Calculations on In4S4TeSe (space group C2/m) with PBEsol yield a polycrystalline shear modulus in the Voigt-Reuss-Hill approximation of 22.57 GPa, a VRH Young's modulus of 58.42 GPa, a Poisson's ratio (Voigt–Reuss–Hill average) of 0.294, a longitudinal wave velocity of the polycrystalline aggregate of 3.880 km/s, a v_t (polycrystal) of 2.096 km/s and an elastic Debye temperature θ_D of 236.1 K.
Calculations on Zr2Hf2CN3 (space group R-3m) with PET-MAD-S 1.6 (machine-learned potential) yield a polycrystalline shear modulus in the Voigt-Reuss-Hill approximation of 142.3 GPa, a VRH Young's modulus of 346.2 GPa, an elastic tensor component C11 of 389.1 GPa, an elastic tensor component C12 of 103.6 GPa, an elastic tensor component C13 of 124.9 GPa and an elastic tensor component C33 of 347.9 GPa.
With PET-OMAD-S (machine-learned potential), we obtain for Sn2Zn2SeTe3 (space group Cmmm) a polycrystalline shear modulus in the Voigt-Reuss-Hill approximation of 25.03 GPa, a VRH Young's modulus of 64.94 GPa, a Poisson's ratio (Voigt–Reuss–Hill average) of 0.297, a longitudinal wave velocity of the polycrystalline aggregate of 3.593 km/s, a v_t (polycrystal) of 1.930 km/s and an elastic Debye temperature θ_D of 217.6 K.
With MACE-MPA-0 (machine-learned potential), we obtain for Ni4PdFe (space group C2/m) a polycrystalline shear modulus in the Voigt-Reuss-Hill approximation of 85.32 GPa, a VRH Young's modulus of 222.8 GPa, a Poisson's ratio (Voigt–Reuss–Hill average) of 0.306, a longitudinal wave velocity of the polycrystalline aggregate of 5.752 km/s, a v_t (polycrystal) of 3.043 km/s and an elastic Debye temperature θ_D of 443.2 K.
Calculations on ordered ScHf0.5Zr0.5N2 (space group P4/mmm) (1 + 1 superlattice) with PET-OMAD-S (machine-learned potential) yield a polycrystalline shear modulus in the Voigt-Reuss-Hill approximation of 171.6 GPa, a VRH Young's modulus of 410.8 GPa, an elastic tensor component C11 of 440.2 GPa, an elastic tensor component C12 of 147.0 GPa, an elastic tensor component C13 of 84.68 GPa and an elastic tensor component C33 of 520.5 GPa.
With PBEsol, we obtain for ordered Cs0.5K2.5P (space group P3m1) a polycrystalline shear modulus in the Voigt-Reuss-Hill approximation of 5.85 GPa, a VRH Young's modulus of 15.54 GPa, an elastic tensor component C11 of 23.80 GPa, an elastic tensor component C12 of 14.84 GPa and an elastic tensor component C13 of 6.89 GPa.
With MACE-MPA-0 (machine-learned potential), we obtain for ordered Ba5Mg0.5Cd0.5 (space group I4/mmm) a polycrystalline shear modulus in the Voigt-Reuss-Hill approximation of 6.87 GPa, a VRH Young's modulus of 17.37 GPa, an elastic tensor component C11 of 21.69 GPa, an elastic tensor component C12 of 7.77 GPa, an elastic tensor component C13 of 8.88 GPa and an elastic tensor component C33 of 16.46 GPa.
With PET-MAD-S 1.6 (machine-learned potential), we obtain for ZnAu2SiS4 (space group Pc) a polycrystalline shear modulus in the Voigt-Reuss-Hill approximation of 16.21 GPa, a VRH Young's modulus of 41.96 GPa, a Poisson's ratio (Voigt–Reuss–Hill average) of 0.294, a longitudinal wave velocity of the polycrystalline aggregate of 3.112 km/s, a v_t (polycrystal) of 1.680 km/s and an elastic Debye temperature θ_D of 198.5 K.
With PET-OMat-S (machine-learned potential), we obtain for Al4Ga3LiCa2 (space group P-4m2) (on the lattice of Ca2CuGa3Al4) a polycrystalline shear modulus in the Voigt-Reuss-Hill approximation of 35.76 GPa, a VRH Young's modulus of 89.07 GPa, an elastic tensor component C11 of 97.68 GPa, an elastic tensor component C12 of 34.20 GPa, an elastic tensor component C13 of 35.40 GPa and an elastic tensor component C33 of 122.4 GPa.
Calculations on ordered Sc2SiTe0.75Se0.25 (space group R-3m) with PET-OMat-S (machine-learned potential) yield a polycrystalline shear modulus in the Voigt-Reuss-Hill approximation of 38.51 GPa, a VRH Young's modulus of 97.28 GPa, an elastic tensor component C11 of 113.3 GPa, an elastic tensor component C12 of 38.38 GPa, an elastic tensor component C13 of 50.49 GPa and an elastic tensor component C33 of 110.8 GPa.
Calculations on Cs3KBeBi2 (space group R3m) with PET-OMat-S (machine-learned potential) yield a polycrystalline shear modulus in the Voigt-Reuss-Hill approximation of 4.29 GPa, a VRH Young's modulus of 11.17 GPa, a frequency of the highest optical mode at Γ in the computed cell of 618.8 1/cm, a ΔH_mix relative to Cs4BeBi2 (R-3m) and K4BeBi2 (R-3m) of 13.3 meV/atom, a Poisson's ratio (Voigt–Reuss–Hill average) of 0.301 and a longitudinal wave velocity of the polycrystalline aggregate of 1.951 km/s.
With PET-OMAD-S (machine-learned potential), we obtain for GaRhRuTa (space group I-4m2) a polycrystalline shear modulus in the Voigt-Reuss-Hill approximation of 90.71 GPa, a VRH Young's modulus of 240.6 GPa, an elastic tensor component C11 of 316.7 GPa, an elastic tensor component C12 of 178.2 GPa, an elastic tensor component C13 of 194.0 GPa and an elastic tensor component C33 of 311.2 GPa.